First-principles data

Ti3TaTe8 in R-3m; r2SCAN+rVV10; calculated Eg^SOC: 0.00 eV
IrNb9S20 in P-1; HSE; calculated Eg^SOC: 0.00 eV
Pd6Ag3Sb in P21/m; HSE; calculated Eg^SOC: 0.00 eV
Ba6BiSe4 in Cmcm; r2SCAN+rVV10; calculated Eg^SOC: 0.00 eV
Ga5IrSc3 in Amm2; r²SCAN; calculated Eg^SOC: 0.00 eV
MnRb2Sc2Te6 in C2/m; r2SCAN+rVV10; calculated Eg^SOC: 0.00 eV
As2BaBi2 in R-3m; HSE; calculated Eg^SOC: 0.00 eV
MgGexSi1−xAs2 (x = 0.625) in I-42d, random mixed crystal; HSE; calculated Eg^SOC: 1.75 eV
HfMgPt2 in P4/mmm; r²SCAN; calculated Eg^SOC: 0.00 eV
Al3Hf3PdRh2 in P-62m; r²SCAN; calculated Eg^SOC: 0.00 eV
WFe3Ni12 in P4/mmm; r²SCAN; calculated Eg^SOC: 0.00 eV
Ce4O8S2U in R-3m; r2SCAN+rVV10; calculated Eg^SOC: 0.00 eV
Pd6InSb in P4/mmm; HSE; calculated Eg^SOC: 0.00 eV
Mg2Sn9O13 in C2/m; HSE; calculated Eg^SOC: 0.00 eV
Au3Pd12Sn in P4/mmm; r²SCAN; calculated Eg^SOC: 0.00 eV
Y3Zr2Sb3 in P63/mcm; r2SCAN+rVV10; calculated Eg^SOC: 0.00 eV